Simulation summary

Crystal, Space group, Case, Method, Surface ionisation energy [eV]
orthorhombic CuTaS3, Pnma, "(101)-oriented surface, outermost layer Cu, subsurface S, from the bulk band edges", HSE06 hybrid DFT, 5.71